Computed values

PBEsol predicts that Na3LiS4 (P-6m2) has a cell volume of 163.8 Å³, a number of formula units Z of 1 and a volume per atom of 20.47 Å³.
EAM (force field) gives AlFe2 (Fd-3m) a conventional cell volume of 329.3 Å³, a number of formula units Z of 8 and a volume per atom of 13.72 Å³.
PET-OMAD-S (machine-learned potential) predicts that Au3In (Pmmn) has a conventional cell volume of 142.8 Å³ and a number of formula units Z of 2.
HSE06+D3(BJ) predicts that TiTeS2 (Pmn2_1) has a unit cell volume of 157.1 Å³, a number of atoms in the cell of 8 and a volume per atom of 19.64 Å³.
r2SCAN gives WVGeSi3 (Amm2) a unit cell volume (12 atoms) of 161.5 Å³.
PBE predicts that Ru6PtNiSi4 (Pm) has a volume of the unit cell (Z = 1) of 158.4 Å³.
r2SCAN+rVV10 gives CsBeCrSe3 (Cmcm) a volume of the unit cell of 584.9 Å³ and a number of atoms in the cell of 24.
PBEsol gives CoCu3 (Cmmm) a cell volume of 88.58 Å³ and a number of formula units Z of 2.
r2SCAN predicts that Co5Pt7 (Cm) has a conventional cell volume (24 atoms) of 330.0 Å³.
r2SCAN gives CuSbSe (Pmn2_1) a unit cell volume of 128.2 Å³ and a number of atoms in the cell of 6.
PET-MAD-S 1.6 (machine-learned potential) gives Ni3Sn2P2 (R-3m) a cell volume V (hexagonal axes) of 326.7 Å³ and a number of atoms in the cell of 21.
PBEsol predicts that Ir2P (Fm-3m) has a unit cell volume (Z = 4) of 169.3 Å³ and a volume per atom of 14.11 Å³.
PET-MAD-S 1.6 (machine-learned potential) gives NbAs2 (C2/m) a cell volume of 220.4 Å³ and a number of formula units Z of 4.
r2SCAN predicts that Al4SiO2N4 (R3m) has a unit cell volume (hexagonal axes) of 316.5 Å³ and a number of atoms in the cell of 33.
r2SCAN predicts that Sc3O2S2 (C2/m) has a unit cell volume (Z = 2) of 222.5 Å³.
HSE06+D3 predicts that shcherbinaite (V2O5) has a unit cell volume of 181.4 Å³, a number of atoms in the cell of 14 and a volume per atom of 12.96 Å³.
PET-OMAD-S (machine-learned potential) gives AlB2P3 (Imm2) a volume of the conventional unit cell of 169.0 Å³ and a number of formula units Z of 2.
r2SCAN+rVV10 gives Bi2Ge2TeSe4 (P-3m1) a unit-cell volume of 241.6 Å³ and a number of formula units Z of 1.
PBEsol predicts that CsGaBr4 (Pnma) has a cell volume of 901.8 Å³, a number of atoms in the cell of 24 and a volume per atom of 37.57 Å³.
PBEsol predicts that TiRu2RhAl2 (Cmmm) has a unit-cell volume (Z = 2) of 162.0 Å³.
PBE predicts that HfZrCN (R3m) has a cell volume V (hexagonal axes, 12 atoms) of 148.5 Å³ and a volume per atom of 12.37 Å³.
r2SCAN+rVV10 gives Na2SnS2 (Pnma) a unit cell volume (20 atoms) of 478.2 Å³.
r2SCAN predicts that Sr2Sn (Fm-3m) has a unit cell volume of 514.2 Å³ and a number of formula units Z of 4.
HSE06 predicts that CsSrFe3O6 (P2_1) has a cell volume (Z = 2) of 404.6 Å³.